Simulation summary

## zinc-blende cadmium monosulfide, H interstitial, growth conditions giving the lowest defect formation energy
r2SCAN with HSE06 band edges results
remark: further charges may be stable
formation energy with Fermi level in mid gap: 1.21 eV